Task: estimate the DFT-r2SCAN result for the lithium hafnium nitride Li₂HfN₂ (P3̄m1).
Answer: cell volume V (5 atoms) 49.45 Å³

Q: What does DFT-r2SCAN give for the manganese iron nickel boride MnFeNi₂B₄ (Pmm2)?
A: The cell volume V (Z = 1) is 64.48 Å³.